DFT results

r2SCAN meta-GGA gives Y₂PdAl (P4/mmm) a ρλ figure of merit along the worst transport axis of 21.2 ×10⁻¹⁶ Ω m².
HSE06 hybrid DFT predicts that HoFe₃Zn₂ (P6/mmm) has a calculated band gap of 0.00 eV.
r2SCAN+rVV10 predicts that a SrAg₅(0001)/NiSi₃P₄(101) junction has a shortest nearest-neighbour distance across the interface of 2.46 Å and an interface dipole barrier of -1.90 eV.
r2SCAN meta-GGA predicts that a self-trapped hole (STH) in Ba₂SrTeO₆ (R3̄) has a polaron binding energy of 0.64 eV, an energy level above the valence band maximum of 1.95 eV, a lattice distortion energy of 1.31 eV and a barrier height for site-to-site hopping of 0.22 eV.